DFT results

CaH2P4O12 (space group P21/c) / r2SCAN meta-GGA (remark: without LO-TO splitting) / highest optical phonon frequency at Γ 2867 1/cm
Y4GaC2Bi (space group P-6m2) / r2SCAN meta-GGA / mean imaginary part of the interband dielectric function from 800 to 2500 nm 15
Pd2CrSe6 (space group C2/m) / r2SCAN+rVV10 / n(Pd 4d) per atom summed over filled states 8.7 / Pd 4d-band center vs. EF (occupied states) -3.88 eV / n(Cr 3d) per atom summed over filled states 4.8 / Cr 3d-band center vs. EF (occupied states) -1.99 eV / n(Se 4p) per atom summed over filled states 4.3 / Se 4p-band center vs. EF (occupied states) -2.96 eV
Tb4RhCd (space group F-43m) / r2SCAN meta-GGA / shear modulus G 29.1 GPa / Young's modulus 75.6 GPa / Poisson's ratio 0.30 / calculated density 9.03 g/cm3 / inverse volume compressibility 62.6 GPa / Ranganathan–Ostoja-Starzewski anisotropy index 0.00
Rb2PtI2Br4 (space group I4/mmm) / r2SCAN+rVV10 / heat of formation -1.09 eV/atom
ordered Ge0.5Si0.5S2 (space group I-4), Al-for-Ge substitution (AlGe), growth conditions most conducive to defect formation / r2SCAN with HSE06 band edges (remark: further charges may be stable) / defect formation energy E^f for a mid-gap Fermi level 0.23 eV
Rb3Na2HgF9 (space group P-3m1) / r2SCAN meta-GGA / electronic density of states N(EF) with SO coupling 0.56 per eV per atom
amorphous Mg0.5Si0.5O0.91N0.39 on a gallium nitride substrate / r2SCAN meta-GGA (remark: a learned potential made the glass) / dielectric film density 2.717 g/cm3 / relative permittivity of the insulating film at optical frequencies 2.877
Ga2GeTe (space group I-42d), Ni on Ga's site / r2SCAN+rVV10 with HSE06 band edges / zero-phonon line (ZPL) for hole capture at q = -2 0.80 eV / Franck–Condon shift for hole capture at charge -2 0.12 eV / average vibrational quantum for hole capture by a center of charge -2 18 meV / lower bound on the Huang–Rhys factor S for hole capture in charge state -2 6.7 / classical barrier height Eb for nonradiative h⁺ capture at q = -2 0.97 eV / photoluminescence peak energy for radiative recombination of a valence-band hole with the defect in charge state -2 0.68 eV
sodium metaborate (NaBO2) (space group Cmc21), -1.5% strain applied along the [010] axis / HSE06+BSE / EB of the lowest-lying direct exciton 1.369 eV / lowest bright exciton energy 4.485 eV / BSE refractive index at 589 nm 1.580 [measured: unstrained NaBO2 (R-3c): refractive index = 1.57 (at 589 nm, middle principal value)]
La4AsSe3 (space group Pm-3m) / r2SCAN+rVV10 / As 4p-band center vs. EF (occupied states) -2.74 eV / n(Se 4p) per atom summed over filled states 4.4 / Se 4p-band center vs. EF (occupied states) -4.42 eV
In4As3Sb (space group Amm2) / PET-MAD-S 1.6 (machine-learned potential) / average volume per atom 30.0 Å^3/atom
8H-zinc sulphide, S-on-Zn antisite (SZn), Wyckoff site 2b, x = 1/3, y = 2/3, z = 0.75 / r2SCAN with HSE06 band edges / unpaired electron count at charge +2 0.00 / unpaired electron count at charge +1 1 / unpaired electron count at charge 0 0.00 / unpaired electron count at charge -1 1 / unpaired electron count at charge -2 0.00
HfFe4Al (space group F-43m) / r2SCAN meta-GGA / electronic density of states N(EF) with SO coupling 0.70 per eV per atom / cohesive energy per atom with spin-orbit coupling (SOC) 4.87 eV/atom
hcp Co (space group P63/mmc), +1.5% shear strain between [1-100] and [0001] / r2SCAN meta-GGA / lowest q = 0 optical phonon frequency ν_opt (minus sign if imaginary) -248.8 1/cm
Li2BaCaP2 (space group P-3m1) / HSE06 hybrid DFT / average volume per atom 21.9 Å^3/atom